First-principles data

[DFT (r2SCAN)] In₂Rb₃Sb₃ (space group No. 63): unit cell volume (Z = 4) = 1216 Å³
[DFT (r2SCAN)] BeH₇LaMg (space group No. 19): unit cell volume = 363.2 Å³, number of atoms in the cell = 40
[GFN1-xTB (tight binding)] Ga4Al3As7 (space group Cm): unit cell volume (Z = 2) = 643.4 Å³
[PET-MAD-S 1.6 (machine-learned potential)] Ge₃PbTe₈ (space group No. 89): unit cell volume (Z = 1) = 354.5 Å³
[DFT (r2SCAN)] LaNi5Ge3 (space group Cmcm): unit cell volume = 534.6 Å³, number of atoms in the cell = 36, volume per atom = 14.85 Å³
[DFT (r2SCAN)] B1 zinc telluride: unit cell volume = 188.5 Å³, number of atoms in the cell = 8, volume per atom = 23.56 Å³
[hybrid DFT (HSE06)] FeMgSc₂ (space group No. 123): unit cell volume (4 atoms) = 76.96 Å³
[DFT (r2SCAN)] Al₂NdPt (space group No. 63): unit cell volume (Z = 4) = 327.0 Å³
[PET-OMat-S (machine-learned potential)] CuMnRbSTe (space group No. 20) (remark: not the ground state): unit cell volume (20 atoms) = 531.7 Å³
[DFT (PBEsol)] Ag2Zn2F7 (space group C2/m): unit cell volume = 345.7 Å³, number of formula units Z = 2
[DFT (r2SCAN)] As₂Ga₂In₂PSb (space group No. 6): unit cell volume = 210.7 Å³, number of formula units Z = 1
[PET-OMat-S (machine-learned potential)] tetragonal CoLa₂O₄ (space group No. 139): unit cell volume = 191.4 Å³, number of atoms in the cell = 14, volume per atom = 13.67 Å³
[DFT (r2SCAN)] Au₄BiIn (space group No. 146): unit cell volume (hexagonal axes, 18 atoms) = 374.8 Å³
[r2SCAN+rVV10] Fr₂AgCmCl₆ (space group No. 225): unit cell volume = 1252 Å³, number of atoms in the cell = 40, volume per atom = 31.31 Å³
[DFT (PBEsol)] Mn2Fe2Co (space group Cm): unit cell volume = 101.3 Å³, number of formula units Z = 2
[DFT (LDA)] Ga4Bi3N (space group Pm-3m): unit cell volume = 174.5 Å³, number of atoms in the cell = 8
[DFT (r2SCAN)] ilmenite-type ZnGeO3 (space group R-3): unit cell volume (hexagonal axes) = 295.9 Å³, number of atoms in the cell = 30
[DFT (PBE)] GeO₈Si₃ (space group No. 143): unit cell volume = 200.5 Å³, number of atoms in the cell = 12
[BEEF-vdW] Pt2CoNi4Al7 (space group Pm): unit cell volume (Z = 1) = 180.6 Å³
[DFT (r2SCAN)] Al₃N₈Sc₃Y₂ (space group No. 8): unit cell volume = 366.8 Å³, number of formula units Z = 2
[hybrid DFT (HSE06)] CuAu-I-type platinum manganese: unit cell volume (Z = 1) = 30.47 Å³
[hybrid DFT (HSE06)] AlBi₃Cd₃Ga₂Te₃ (space group No. 8): unit cell volume = 806.7 Å³, number of atoms in the cell = 24, volume per atom = 33.61 Å³
[hybrid DFT (HSE06)] CdHgS₄Zn₂ (space group No. 121): unit cell volume = 363.3 Å³, number of formula units Z = 2
[PBE+D3(BJ)] AlAs₂In₂P (space group No. 8): unit cell volume (12 atoms) = 304.5 Å³